Calculated properties

r2SCAN gives BaGeB2Se6 (P1) a single-crystal elastic constant C11 of 91.6 GPa, a single-crystal elastic constant C12 of 15.5 GPa, a single-crystal elastic constant C13 of 22.2 GPa, a single-crystal elastic constant C22 of 84.8 GPa, a single-crystal elastic constant C23 of 12.9 GPa and a single-crystal elastic constant C33 of 73.4 GPa.

r2SCAN+U+rVV10 predicts that CsCuMnCl5 (C2/c) has a valence-band effective DOS at 300 K of 6.2e+19 per cm³, an energy separation to the next valence band of the same spin of 0.18 eV and an absolute energy difference between the majority- and minority-spin VBMs of 0.69 eV.

r2SCAN gives Y3InC (Pm-3m) an Y phonon band center of 140 cm-1, an In phonon band center of 94 cm-1 and a C phonon band center of 428 cm-1.

r2SCAN+U predicts that CrWMoO6 (P-31c) has a Curie point of 52 K, a magnetic transition temperature (MFA) of 71 K, a θ_CW of 71 K, a bandwidth of the spin-wave dispersion of 25 meV, a spin-wave stiffness of 29 meV Å² and an exchange stiffness of 0.69 pJ/m.

r2SCAN+rVV10 gives As8Se3 (R-3m) a real part of the dielectric constant at a wavelength of 633 nm of 22 and an ε″(633 nm) of 30.

the study of adsorption in HSE06 (starting from r2SCAN's structures) gives the Pd3Se2 (10-11) surface (R32) a HSE06 adsorption energy of C of 3.793 eV, an adsorption energy E_ads of CH3 calculated with the HSE06 hybrid functional of 1.16 eV and a HSE06 adsorption energy difference E_ads(C) − E_ads(CH3) of 2.63 eV.

r2SCAN gives arsenopyrite-type FeSbS an energy above the hull (EAH) of 114 meV/atom, an atomization energy per atom of 3.64 eV per atom, a density of 7.05 g/cm3 and a formation energy with SOC of -0.251 eV per atom. Experimentally, it has a density of 6.94 g/cm³ (gudmundite, X-ray density).

G0W0@PBE predicts that Ruddlesden-Popper Ba2ZrS4 (at the r2SCAN+rVV10 geometry) has a calculated band gap of 1.65 eV.